{"formula": "Sc₂IrCoGa₄", "sg": "Amm2", "case": "+2% biaxial (001) strain at constant perpendicular cell length", "xc": "SevenNet-0 (machine-learned potential)", "strain energy per atom [meV/atom]": 10.43, "mean in-plane stress σ∥ (positive = tensile) [GPa]": 4.841}
{"formula": "(0001) SrMoF₆ surface", "sg": "R3̄", "case": "Sr termination above 3 F, from the bulk band edges", "xc": "HSE06", "VBM depth below vacuum [eV]": 6.1}
{"formula": "Al₃AsS₃", "sg": "P3m1", "xc": "r2SCAN+rVV10", "average volume per atom [Å3/atom]": 20}
{"formula": "Ge₃C₃Sb₂", "sg": "P3m1", "xc": "r2SCAN+rVV10", "average volume per atom [Å3/atom]": 21}
{"formula": "Pd₂Ag", "sg": "C2/m", "xc": "r2SCAN", "color coordinate L*": 81, "a*": 0.00, "CIELAB yellow-blue coordinate b*": 4, "CIELAB chroma C*": 4}
{"formula": "BaGa(BO₃)F₂", "sg": "P6₃/m", "case": "at a temperature of 300 K", "xc": "r2SCAN", "phonon thermal conductivity in the a direction inside one 100 nm grain [W m-1 K-1]": 2.0, "single-grain lattice thermal conductivity κl (b axis, 100 nm grain) [W m-1 K-1]": 2.0, "κL along c in a single 100 nm grain [W m-1 K-1]": 1.8}
{"formula": "Fr₂RbH₃", "sg": "I4/mmm", "case": "ε_biax = -2% in the (100) plane", "xc": "PBEsol", "lowest zone-center optical phonon frequency (negative if imaginary) [1/cm]": 22.91, "relative permittivity εr (electronic contribution, averaged over directions)": 3.642, "polarization-averaged long-wavelength refractive index": 1.908}
{"formula": "ML phosphorene contacted by Nb₂CS₂", "xc": "r2SCAN+rVV10", "work of adhesion W_adh for rigid separation [J/m2]": 0.339, "sheet-to-surface distance [Å]": 3.297, "work function Φ of the contact [eV]": 5.779, "vacuum level (VL) shift due to the added sheet [eV]": -0.537}
{"formula": "LiY4Zn3", "sg": "I4/mmm", "case": "(116) surface", "xc": "r2SCAN", "E_vac − EF [eV]": 3.3}
{"formula": "Y₆CO₃N₂", "sg": "C2/m", "xc": "r2SCAN", "average volume of yttrium atoms by Bader partitioning [Å^3]": 13.6, "average volume of carbon atoms by Bader partitioning [Å^3]": 18.2, "average volume of oxygen atoms by Bader partitioning [Å^3]": 14.4, "average volume of nitrogen atoms by Bader partitioning [Å^3]": 15.8}
{"formula": "ZnSnF4", "sg": "Cmc21", "xc": "r2SCAN+rVV10", "average volume per atom [Å3/atom]": 14}
{"formula": "ScS₂", "sg": "C2/m", "case": "temperature: 300", "xc": "Boltzmann equation in r2SCAN", "average κL at 300 K (BTE, r2SCAN) [W m-1 K-1]": 7.82, "lattice thermal conductivity along the least conductive direction at 300 K (r2SCAN) [W m-1 K-1]": 3.73, "maximum-to-minimum directional phonon thermal conductivity ratio at 300 K from the r²SCAN functional": 2.7, "mean fractional phonon linewidth ⟨Γ/ω⟩ at T = 300 K from r²SCAN [%]": 1.6, "fraction of the phonon thermal conductivity carried by interband tunneling at 300 K (r2SCAN BTE) [%]": 2.22}
{"formula": "YSiH", "sg": "Cmcm", "xc": "r2SCAN, harmonic", "minimum optical phonon frequency at q = 0 (r2SCAN, imaginary given as negative) [1/cm]": 140, "highest Γ-point phonon frequency without LO-TO splitting (r2SCAN) [1/cm]": 909, "r2SCAN frequency of the softest cell-doubling mode (imaginary shown as negative) [1/cm]": 98, "wavenumber of the largest imaginary mode at the r²SCAN level (written as negative, 0 if absent) [1/cm]": 0, "maximum phonon frequency (r2SCAN) [1/cm]": 977, "⟨ωph⟩ (r2SCAN) [1/cm]": 450}
{"formula": "MnCr2Se6", "sg": "C2/m", "xc": "r2SCAN+rVV10", "elastic constant C44 [GPa]": 25.2, "elastic constant C55 [GPa]": 16.9, "elastic constant C66 [GPa]": 23.5, "elastic constant C15 [GPa]": 4.5, "elastic constant C25 [GPa]": 5.6, "elastic constant C35 [GPa]": 14.9}
{"formula": "Cs3Tl3CaCl8", "sg": "R-3m", "xc": "r2SCAN+rVV10", "electron density-of-states effective mass [m0]": 0.72, "effective density of states in the conduction band at 300 K [cm⁻³]": 1.5e+19, "energy difference between the first and second conduction bands [eV]": 0.30, "hole effective mass mp* [m0]": 2.0, "density-of-states mass md* for holes [m0]": 3.8, "300 K effective density of valence-band states NV [cm⁻³]": 1.8e+20}
{"formula": "NaMnF₄", "sg": "P2₁/c", "xc": "r2SCAN+U", "ΔHf [eV atom⁻¹]": -2.9}
{"formula": "KPbVO4", "sg": "Pnma", "case": "(001) surface", "xc": "PBEsol", "surface energy [J/m2]": 0.3}
{"formula": "SrPt", "sg": "Cmcm", "xc": "r2SCAN", "400–700 nm absorption cross section per volume of a sphere in water in the small-particle limit [μm²/μm³]": 14, "700–1350 nm absorption cross section per volume of a sphere in water in the small-particle limit [μm²/μm³]": 5.7}
{"formula": "Hf₆PdGe₂", "sg": "P6̄2m", "xc": "r2SCAN", "optical dielectric constant (real part, 633 nm)": -1.1, "imaginary part of the dielectric constant at a wavelength of 633 nm": 25}
{"formula": "Pt4CuSn", "sg": "C2/m", "xc": "MACE-MPA-0 (machine-learned potential)", "G_Hill [GPa]": 41.42, "VRH-averaged elastic modulus E [GPa]": 115.9, "νH": 0.399, "isotropic aggregate VP [km/s]": 3.841, "isotropic aggregate VS [km/s]": 1.573, "Debye temperature from elastic wave velocities [K]": 210.8}
{"formula": "InGeS₃", "sg": "P3̄1m", "xc": "r2SCAN+rVV10", "E_hull [meV/atom]": 6, "cohesive energy of the solid [eV atom⁻¹]": 3.76, "mass per unit volume [g/cm3]": 4.19}
{"formula": "RbHgScF₆", "sg": "P312", "xc": "HISS+SOC", "calculated E_gap [eV]": 6.3}
{"formula": "Ba₄Fe₃O₁₀", "sg": "Cmce", "xc": "r2SCAN+U", "electron effective mass along the c axis [m0]": 12, "effective mass of electrons along the crystallographic b axis [m0]": 22, "electron effective mass me* along the a direction [m0]": 40}
{"formula": "SrLaMg2", "sg": "P4/mmm", "xc": "r2SCAN", "ΔHf [eV atom⁻¹]": -0.1}